Calculations on Mn₄N₃ [Pm3̄m] with DFT-r2SCAN yield a crystallographic density Dx of 6.13 g/cm³, a decomposition energy ΔEd (compound minus competing phases) of 55 meV atom⁻¹, a cohesive energy per atom of 4.43 eV atom⁻¹ and a DOS at the Fermi level of 0.36 per eV per atom.
With r²SCAN+U, we obtain for Co₂FeTaO₆ [R3] a largest site-resolved magnetic moment of 3.94 Bohr magnetons, a volume magnetization μ0M of 0.00 T and an energy of the lowest non-ferromagnetic order relative to the ferromagnetic state of -35 meV per magnetic atom.
Calculations on RuAgPt₂ [P3m1] with SevenNet-0 (machine-learned potential) yield an arithmetic mean of the Voigt and Reuss shear moduli of 36.68 GPa, an isotropic Young's modulus in the Voigt–Reuss–Hill (VRH) scheme of 103.8 GPa, a C11 of 305.9 GPa, a C12 of 196.6 GPa, a C13 of 147.4 GPa and a C33 of 263.6 GPa.
Calculations on MnPtF6 [R-3] with r²SCAN+rVV10 yield a crystallographic density Dx of 5.98 g/cm³, a decomposition energy ΔEd (compound minus competing phases) of -4 meV atom⁻¹ and a cohesive energy per atom of 3.98 eV atom⁻¹. In experiments on MnPtF6 (R-3), the density is 5.64 g/cm³ (LiSbF6 type, powder).
With r²SCAN+rVV10, we obtain for CaIn₂Te [I4/mmm] a net magnetization of 0.0 Bohr magnetons per atom.
Calculations on Cs₂SbCl₆ [I4₁/amd] with DFT-HSE06 yield a mean atomic volume of 35 Å³ per atom.
With DFT-PBE, we obtain for Fe₂Cr₃S₆ [R3̄] a crystallographic density Dx of 4.48 g/cm³, a decomposition energy ΔEd (compound minus competing phases) of 76 meV atom⁻¹, a cohesive energy per atom of 4.25 eV atom⁻¹ and a DOS at the Fermi level of 0.37 per eV per atom.
With r²SCAN+rVV10, we obtain for CrI₃ [P6₃/mcm] an electron effective mass m* of 2.19 m₀.